1. blödite-type Na2Ni(SO4)2·4H2O, (011) facet, terminated by a half layer of O, with a half layer of O, a half layer of O and Na beneath, from the bulk band edges: r2SCAN+U surface electron affinity 2.91 eV
2. monoclinic Sr2TmTaO6 (P2_1/c, monoclinic), (001) facet, O-terminated, with 2 Sr beneath, from the bulk band edges: HSE06 (remark: 4f levels left out) surface electron affinity -0.29 eV
3. monoclinic ordered In0.5Al0.5Se (C2/c, monoclinic), (001) facet, thickness t = 7.4 Å: PBEsol surface electron affinity 3.78 eV
4. LaGeS3 (P21/c), (010) surface, ending in half a plane of S over half a plane of S, La, Ge, S, S, Ge, La and 2 S, from the bulk band edges: r²SCAN surface electron affinity 3.87 eV
5. monoclinic BaC2 (C2/c, monoclinic), (31-1) facet, BaC2-terminated, with BaC2 beneath, from the bulk band edges: r²SCAN surface electron affinity 2.28 eV
6. tetragonal CuIn2AsTe2 (I-4m2, tetragonal), (116) facet, Te-terminated, with CuIn2As beneath, from the bulk band edges: HSE06 surface electron affinity 4.49 eV
7. monoclinic GdNbO4, (110) facet, GdO-terminated, with O beneath, from the bulk band edges: r²SCAN surface electron affinity 1.45 eV
8. rhombohedral Rb3Au3Sb2 (R-3m, rhombohedral), (01-15) facet, terminated by a half layer of Au, with Sb beneath, from the bulk band edges: HSE06 surface electron affinity 2.12 eV
9. ScCl3, freestanding sheet: r2SCAN+rVV10 electron affinity 4.18 eV
10. CaZnAs (C2/m), (001) surface, 12.7 Å film: HISS surface electron affinity 2.30 eV
11. triclinic YSc3(BO3)4 (P-1, triclinic), (010) facet, terminated by 2 O, with YScB2O2 beneath, from the bulk band edges: HSE06 surface electron affinity 1.76 eV
12. Ag2TeS3 (Cc), (010) surface, ending in S over Ag and S, from the bulk band edges: r²SCAN surface electron affinity 3.92 eV